Cs2LiLuBi2 (space group Ibam) by r2SCAN+rVV10 → a-axis hole effective mass 0.52 m0, effective mass of holes in the c direction 0.70 m0, b-axis hole mass mh,b 15 m0